First-principles data

## AlB3N4 (Imm2)
PET-MAD-S 1.6+D3(BJ) (machine-learned potential) results
cell volume: 162.5 Å³
number of formula units Z: 2
volume per atom: 10.15 Å³

## SnHgS2 (P3m1)
DFT-r2SCAN results
cell volume (Z = 1): 112.0 Å³

## cesium potassium bismuth chloride (Cs2KBiCl6) (Fm-3m)
PET-OMat-S (machine-learned potential) results
cell volume (Z = 4): 1517 Å³

## intermetallic AgCuCoSn (Pmmm)
DFT-PBEsol results
cell volume: 57.97 Å³
number of atoms in the cell: 4

## intermetallic Ir4CuGa3 (I4/mmm)
PET-OMat-S (machine-learned potential) results
cell volume (Z = 2): 223.4 Å³

## half-Heusler VNiSb
SevenNet-l3i5 (machine-learned potential) results
cell volume: 205.6 Å³
number of atoms in the cell: 12

## hafnium gallium carbide (Hf3GaC) (Pm-3m)
DFT-r2SCAN results
cell volume: 86.88 Å³
number of formula units Z: 1
volume per atom: 17.38 Å³

## radium tantalum oxide (Ra5Ta4O15) (P-3m1)
DFT-r2SCAN results
cell volume: 361.9 Å³
number of formula units Z: 1